compound, space group, system, functional, adhesion energy per unit area on Al(111) calculated with r2SCAN+rVV10 [J/m^2]
Ti7SnO, P3m1, partner: Al(111), r2SCAN+rVV10, 2.88